First-principles data

formula, symmetry, method, remark, result
InSbS, Cm, r²SCAN and r²SCAN+rVV10, signs depend on the cell's orientation, Pockels coefficient (r33) -6.56 pm/V; Pockels coefficient (r51) -5.60 pm/V; Pockels coefficient (r42) -2.80 pm/V; Pockels coefficient (r21) -2.59 pm/V; Pockels coefficient (r13) -2.04 pm/V; Pockels coefficient (r23) -1.79 pm/V
barium strontium magnesium arsenide (BaSrMgAs2), Cmc21, r²SCAN and r²SCAN+rVV10, signs depend on the cell's orientation, Pockels coefficient (r33) 3.27 pm/V; Pockels coefficient (r42) -1.70 pm/V; Pockels coefficient (r23) -1.57 pm/V; Pockels coefficient (r13) -1.39 pm/V; Pockels coefficient (r51) -0.71 pm/V
WO2(SeO3), Cc, r²SCAN, signs depend on the cell's orientation, Pockels coefficient (r33) -31.7 pm/V; Pockels coefficient (r53) 31.3 pm/V; Pockels coefficient (r11) 20.1 pm/V; Pockels coefficient (r13) -16.9 pm/V; Pockels coefficient (r23) -15.2 pm/V; Pockels coefficient (r31) 14.6 pm/V
Li2ZnGeS4, Pc, r²SCAN, signs depend on the cell's orientation, Pockels coefficient (r11) 1.86 pm/V; Pockels coefficient (r21) -0.93 pm/V; Pockels coefficient (r62) -0.92 pm/V; Pockels coefficient (r53) -0.83 pm/V; Pockels coefficient (r31) -0.80 pm/V; Pockels coefficient (r13) -0.15 pm/V
Na4MgSi2Se6, C2, r²SCAN, signs depend on the cell's orientation, Pockels coefficient (r12) 0.11 pm/V; Pockels coefficient (r63) -0.11 pm/V
CaLaGa3OS6, P21, r²SCAN, signs depend on the cell's orientation, Pockels coefficient (r43) -0.23 pm/V; Pockels coefficient (r61) -0.16 pm/V
bismuth magnesium titanium oxide (Bi2MgTiO6), P1, r²SCAN, signs depend on the cell's orientation, Pockels coefficient (r13) 1.54 pm/V; Pockels coefficient (r31) 1.07 pm/V; Pockels coefficient (r42) 0.93 pm/V; Pockels coefficient (r23) -0.72 pm/V; Pockels coefficient (r61) 0.69 pm/V; Pockels coefficient (r63) 0.48 pm/V
Zn2NF, I-42d, r²SCAN, signs depend on the cell's orientation, Pockels coefficient (r41) 4.34 pm/V; Pockels coefficient (r63) 4.20 pm/V
ordered FeSe0.5S1.5, Pm, r²SCAN, signs depend on the cell's orientation, Pockels coefficient (r51) -0.24 pm/V; Pockels coefficient (r53) -0.19 pm/V; Pockels coefficient (r42) -0.13 pm/V; Pockels coefficient (r33) -0.09 pm/V
copper scandium sulfide (CuScS2), P3m1, r²SCAN, signs depend on the cell's orientation, Pockels coefficient (r33) -5.11 pm/V; Pockels coefficient (r51) 0.75 pm/V; Pockels coefficient (r22) -0.19 pm/V; Pockels coefficient (r13) 0.13 pm/V
aluminate sodalite Ca4Al6O12S, -, r²SCAN, signs depend on the cell's orientation, Pockels coefficient (r41) 0.90 pm/V